Simulation summary

r2SCAN+rVV10 run on SrLa₄As₅ (Immm) finished: formation energy relative to the convex hull = 61 meV per atom, atomisation energy per atom = 5.08 eV atom⁻¹, N(EF) = 0.62 per eV per atom, γ_bare = 14.5 mJ/(mol K²), mass density = 5.68 g cm⁻³
r2SCAN+U run on LaAg₂CuF₈ (P-1) finished: formation energy relative to the convex hull = 76 meV per atom, N(EF) = 0.40 per eV per atom, γ_bare = 11.3 mJ/(mol K²), mass density = 5.45 g cm⁻³
r²SCAN run on Cu₂CrS₄ (Imma) finished: formation energy relative to the convex hull = 83 meV per atom, atomisation energy per atom = 3.79 eV atom⁻¹, N(EF) = 0.53 per eV per atom, γ_bare = 8.75 mJ/(mol K²), mass density = 4.36 g cm⁻³
r²SCAN run on Pd2MnSn (Fm-3m) finished: formation energy relative to the convex hull = 0.0 meV per atom, atomisation energy per atom = 4.20 eV atom⁻¹, N(EF) = 0.38 per eV per atom, γ_bare = 3.56 mJ/(mol K²), mass density = 9.84 g cm⁻³, formation enthalpy with spin-orbit coupling = -0.523 eV atom⁻¹
r²SCAN run on Y₂CoGe₂ (C2/m) finished: formation energy relative to the convex hull = 16 meV per atom, atomisation energy per atom = 4.92 eV atom⁻¹, N(EF) = 0.54 per eV per atom, γ_bare = 6.40 mJ/(mol K²), mass density = 6.40 g cm⁻³
r²SCAN run on Zr₅InSb₂ (I4/mcm) finished: formation energy relative to the convex hull = 0.0 meV per atom, atomisation energy per atom = 5.18 eV atom⁻¹, N(EF) = 0.55 per eV per atom, γ_bare = 10.48 mJ/(mol K²), mass density = 7.58 g cm⁻³, formation enthalpy with spin-orbit coupling = -0.692 eV atom⁻¹
r²SCAN run on Tm₃Cu₄Si₄ (Immm) finished: formation energy relative to the convex hull = 0.0 meV per atom, N(EF) = 0.20 per eV per atom, γ_bare = 5.2 mJ/(mol K²), mass density = 8.19 g cm⁻³
r²SCAN run on Ag₄CuPd₃O₈ (C2/m) finished: formation energy relative to the convex hull = 71 meV per atom, atomisation energy per atom = 3.53 eV atom⁻¹, N(EF) = 0.40 per eV per atom, γ_bare = 15.2 mJ/(mol K²), mass density = 7.49 g cm⁻³
r²SCAN run on MgNiAl4 (Cmcm) finished: formation energy relative to the convex hull = 29 meV per atom, atomisation energy per atom = 3.71 eV atom⁻¹, N(EF) = 0.30 per eV per atom, γ_bare = 4.20 mJ/(mol K²), mass density = 3.26 g cm⁻³
r²SCAN run on SrNiZn2Ga (P4/mmm) finished: formation energy relative to the convex hull = 92 meV per atom, atomisation energy per atom = 2.72 eV atom⁻¹, N(EF) = 0.59 per eV per atom, γ_bare = 6.95 mJ/(mol K²), mass density = 5.80 g cm⁻³
r²SCAN run on HfMnIr₂ (Pmmm) finished: formation energy relative to the convex hull = 45 meV per atom, atomisation energy per atom = 6.75 eV atom⁻¹, N(EF) = 0.27 per eV per atom, γ_bare = 2.56 mJ/(mol K²), mass density = 16.3 g cm⁻³, formation enthalpy with spin-orbit coupling = -0.786 eV atom⁻¹
r²SCAN run on LaPdPtSb₂ (P4/nmm) finished: formation energy relative to the convex hull = 3 meV per atom, atomisation energy per atom = 4.75 eV atom⁻¹, N(EF) = 0.27 per eV per atom, γ_bare = 3.25 mJ/(mol K²), mass density = 9.87 g cm⁻³, formation enthalpy with spin-orbit coupling = -0.975 eV atom⁻¹
r2SCAN+rVV10 run on Y₃BiSb₂ (P-3m1) finished: formation energy relative to the convex hull = 0.0 meV per atom, atomisation energy per atom = 4.84 eV atom⁻¹, N(EF) = 0.11 per eV per atom, γ_bare = 1.62 mJ/(mol K²), mass density = 6.62 g cm⁻³, formation enthalpy with spin-orbit coupling = -1.313 eV atom⁻¹
r²SCAN run on Zr₅Co₂Au (I4/mcm) finished: formation energy relative to the convex hull = 68 meV per atom, atomisation energy per atom = 5.44 eV atom⁻¹, N(EF) = 0.68 per eV per atom, γ_bare = 12.88 mJ/(mol K²), mass density = 8.43 g cm⁻³, formation enthalpy with spin-orbit coupling = -0.295 eV atom⁻¹
r²SCAN run on NaYbP₂S₆ (P-1) finished: formation energy relative to the convex hull = 0.0 meV per atom, atomisation energy per atom = 3.74 eV atom⁻¹, N(EF) = 0.53 per eV per atom, γ_bare = 12.4 mJ/(mol K²), mass density = 3.31 g cm⁻³, formation enthalpy with spin-orbit coupling = -0.988 eV atom⁻¹
r²SCAN run on Pd9Al2Te (P4/mmm) finished: formation energy relative to the convex hull = 57 meV per atom, atomisation energy per atom = 4.33 eV atom⁻¹, N(EF) = 0.65 per eV per atom, γ_bare = 18.5 mJ/(mol K²), mass density = 10.36 g cm⁻³, formation enthalpy with spin-orbit coupling = -0.466 eV atom⁻¹